Computed values

cubic perovskite potassium magnesium fluoride was studied in WC, where its cell volume (5 atoms) equals 63.70 Å³.